Computed values

- rutile-type CoF$_2$: r2SCAN+U unit cell volume (6 atoms) 70.14 Å³
- monoclinic Ti$_2$S$_2$SeTe (Pm): rVV10 unit cell volume 137.2 Å³, number of atoms in the cell 6, volume per atom 22.87 Å³
- RbLaO2 (P63/mmc): r2SCAN+D4 unit cell volume (Z = 2) 156.8 Å³
- CsCl (Amm2): r2SCAN+rVV10 unit cell volume 890.6 Å³, number of formula units Z 12, volume per atom 37.11 Å³
- beta-AgAlO$_2$: HSE unit cell volume (Z = 4) 205.5 Å³
- tetragonal Li$_2$PdAg$_2$ (I4/mmm): r²SCAN unit cell volume (10 atoms) 147.2 Å³
- Ti2Ni (I4/mmm): r²SCAN unit cell volume (6 atoms) 86.65 Å³, volume per atom 14.44 Å³
- orthorhombic TiWB$_2$ (Amm2): r²SCAN unit cell volume (Z = 2) 81.92 Å³